TlAgTe (Pnma), (101) surface, ending in Tl over Tl and Te
functional: r2SCAN+rVV10
surface relaxation Δz of the outer Tl atoms (relative to the slab center, outward positive): -0.18 angstrom

CaCrF6 (R-3), (0001) surface, ending in half a plane of Ca over 3 F
functional: r2SCAN+U
surface relaxation Δz of the outer Ca atoms (relative to the slab center, outward positive): -1.88 angstrom

orthorhombic BaCuV₂O₇(100) surface (Pnma, orthorhombic), O-terminated, with O and V beneath
functional: r²SCAN
surface relaxation Δz of the outer O atoms (relative to the slab center, outward positive): -0.14 angstrom

ZnSiSb2 (I-42d), (001) surface, ending in half a plane of Sb over ZnSi
functional: r2SCAN+rVV10
surface relaxation Δz of the outer Sb atoms (relative to the slab center, outward positive): 0.16 angstrom

GdH3 (P-3c1), (0001) surface, ending in 3 H over H
functional: r²SCAN
surface relaxation Δz of the outer H atoms (relative to the slab center, outward positive): 0.00 angstrom

orthorhombic scandium sesquitelluride(010) surface (Immm, orthorhombic), Sc₂Te₃-terminated, with Sc₂Te₃ beneath
functional: r2SCAN+rVV10
surface relaxation Δz of the outer Sc atoms (relative to the slab center, outward positive): -0.17 angstrom

tetragonal V₅SiC₂(101) surface (I4/mcm, tetragonal), terminated by a half layer of V, with V and C beneath
functional: r²SCAN
surface relaxation Δz of the outer V atoms (relative to the slab center, outward positive): -0.16 angstrom

SrCaTe2 (R-3m), (21-34) surface, ending in SrCaTe2 over SrCaTe2
functional: r2SCAN+rVV10
surface relaxation Δz of the outer Te atoms (relative to the slab center, outward positive): 0.07 angstrom
surface relaxation Δz of the outer Sr atoms (relative to the slab center, outward positive): -0.10 angstrom
surface relaxation Δz of the outer Ca atoms (relative to the slab center, outward positive): -0.28 angstrom

BaMn2As2 (I4/mmm), (001) surface, ending in half a plane of Ba over As
functional: r²SCAN
remark: The ionisation energy lies outside the usual range, so it may be wrong
surface relaxation Δz of the outer Ba atoms (relative to the slab center, outward positive): -0.55 angstrom

monoclinic Ba₂Pt₃O₈(100) surface (C2/m, monoclinic), Ba-terminated, with 3 O beneath
functional: r²SCAN
remark: The ionisation energy lies outside the usual range, so it may be wrong
surface relaxation Δz of the outer Ba atoms (relative to the slab center, outward positive): -0.28 angstrom

Y2Mo4O15 (P21/c), (011) surface, ending in O over 2 O
functional: r²SCAN
surface relaxation Δz of the outer O atoms (relative to the slab center, outward positive): -0.02 angstrom

monoclinic Ca₄GaNbO₈(10-1) surface (P2₁/c, monoclinic), Ca-terminated, with O beneath
functional: r²SCAN
surface relaxation Δz of the outer Ca atoms (relative to the slab center, outward positive): -0.33 angstrom